DFT results

According to revPBE, La$_{2}$IrCuSb$_{4}$ (lanthanum iridium copper antimonide) (space group P-4m2, tetragonal) has a volume of the unit cell of 210.9 Å³, a number of formula units Z of 1 and a volume per atom of 26.36 Å³.
According to DFT (r2SCAN), Na2NiF4 (space group P21/c) has a unit cell volume (14 atoms) of 173.2 Å³ and a volume per atom of 12.37 Å³.
At the PET-OMat-S (machine-learned potential) level, Ba$_{2}$IrO$_{6}$ (barium iridium oxide) (space group Fm-3m, cubic) shows a cell volume V (Z = 4) of 570.8 Å³.
According to r2SCAN+rVV10, SrYNiTe$_{3}$ (strontium yttrium nickel telluride) (space group C2/m, monoclinic) has a unit cell volume (24 atoms) of 696.2 Å³.
According to DFT (PBE), CaFe4Sb12 (space group Im-3) has a volume of the unit cell (Z = 2) of 777.6 Å³.
At the DFT (r2SCAN) level, Sc$_{3}$TiFe$_{2}$Si$_{4}$ (scandium titanium iron silicide) (space group Cm, monoclinic) shows a conventional cell volume (Z = 2) of 316.0 Å³.
According to GFN1-xTB (tight binding), SnSi$_{5}$ (tin silicide) (space group P3m1, trigonal) has a volume of the unit cell of 140.3 Å³ and a number of formula units Z of 1.
According to WC, AgOsCa2O6 (space group Fm-3m) has a unit cell volume (Z = 4) of 536.7 Å³.
At the DFT (r2SCAN) level, the Ca-Y-Cu-Sn compound CaYCu$_{2}$Sn$_{2}$ (space group P-3m1, trigonal) shows a cell volume of 134.8 Å³ and a number of atoms in the cell of 6.
According to r2SCAN+rVV10, RhSiSe (space group Pbca, orthorhombic) has a conventional cell volume of 403.4 Å³ and a number of formula units Z of 8.
According to DFT (r2SCAN), CaZn$_{2}$P$_{2}$ (calcium zinc phosphide) (space group P-3m1, trigonal) has a volume of the unit cell (5 atoms) of 95.00 Å³.
According to AM05, MoF$_{3}$ (molybdenum fluoride) (space group Pm-3m, cubic) has a cell volume V of 67.97 Å³, a number of atoms in the cell of 4 and a volume per atom of 16.99 Å³.
At the r2SCAN+U level, MnUF6 (space group Fm-3m) shows a unit cell volume of 632.6 Å³ and a number of formula units Z of 4.
At the r2SCAN+U level, Cu2Pd3O8 (space group C2/m) shows a unit-cell volume (26 atoms) of 283.4 Å³.
At the r2SCAN+rVV10 level, RbHoBr$_{4}$ (rubidium holmium bromide) (space group C2/c, monoclinic) shows a unit cell volume of 1054 Å³ and a number of formula units Z of 4.
At the DFT (r2SCAN) level, LiCd$_{2}$GaS$_{4}$ (lithium cadmium gallium sulfide) (space group I-42m, tetragonal) shows a volume of the unit cell (Z = 2) of 363.3 Å³ and a volume per atom of 22.71 Å³.
According to DFT (r2SCAN), YRhNiB$_{2}$C (space group I-4m2, tetragonal) has a cell volume of 137.4 Å³ and a number of atoms in the cell of 12.
According to DFT (r2SCAN), the Nb-W compound Nb$_{4}$W$_{3}$ (space group Fmmm, orthorhombic) has a cell volume V of 475.2 Å³, a number of formula units Z of 4 and a volume per atom of 16.97 Å³.
According to DFT (PBEsol), Nb$_{2}$AsP (space group Cc, monoclinic) has a unit cell volume of 522.4 Å³, a number of formula units Z of 8 and a volume per atom of 16.32 Å³.
At the r2SCAN+U level, SrWF6 (space group R-3) shows a unit-cell volume (hexagonal axes) of 421.0 Å³, a number of formula units Z of 3 and a volume per atom of 17.54 Å³.
According to rev-vdW-DF2, Ga$_{2}$InBN$_{4}$ (space group P3m1, trigonal) has a cell volume of 84.14 Å³, a number of atoms in the cell of 8 and a volume per atom of 10.52 Å³.
According to BEEF-vdW, PtGe$_{2}$ (platinum germanide) (space group Fm-3m, cubic) has a unit cell volume of 229.5 Å³ and a number of atoms in the cell of 12.
According to DFT (r2SCAN), LiCa$_{2}$Ge$_{3}$ (lithium calcium germanide) (space group Pnnm, orthorhombic) has a cell volume (24 atoms) of 535.7 Å³ and a volume per atom of 22.32 Å³.
At the BLYP level, the La-Cu compound LaCu$_{2}$ (space group P6/mmm, hexagonal) shows a cell volume (Z = 1) of 66.81 Å³ and a volume per atom of 22.27 Å³.
At the hybrid DFT (HSE06) level, Sr5Ta4O15 (space group P-3c1) shows a cell volume V (Z = 2) of 640.3 Å³.
According to DFT (PBE), CuMnCl$_{4}$ (copper manganese chloride) (space group Cmmm, orthorhombic) (remark: doubtful: it relaxed to a cell whose proportions differ from the given one's by over 8%) has a unit-cell volume of 274.6 Å³, a number of formula units Z of 2 and a volume per atom of 22.88 Å³.
At the hybrid DFT (HSE06) level, MgGaAlSeS$_{2}$Te (space group P1, triclinic) shows a cell volume of 179.5 Å³ and a number of atoms in the cell of 7.
According to DFT (PBEsol), the W-Ni-Pt-Cu compound WNi$_{2}$Pt$_{4}$Cu$_{5}$ (space group Cm, monoclinic) has a conventional cell volume (Z = 2) of 308.7 Å³.
According to DFT (LDA), Sn$_{2}$CGe (space group R3m, rhombohedral) has a cell volume V (hexagonal axes, Z = 3) of 253.6 Å³ and a volume per atom of 21.13 Å³.
According to r2SCAN+rVV10, TbCrTeO$_{6}$ (space group P-31c, trigonal) has a unit cell volume (18 atoms) of 220.3 Å³.
At the r2SCAN+rVV10 level, Li2Pb2S3 (space group R-3m) shows a volume of the conventional unit cell (hexagonal axes) of 458.2 Å³ and a number of formula units Z of 3.
At the HSE06+D3 level, ZrSSe (space group P2/m, monoclinic) shows a cell volume V of 147.8 Å³, a number of atoms in the cell of 6 and a volume per atom of 24.63 Å³.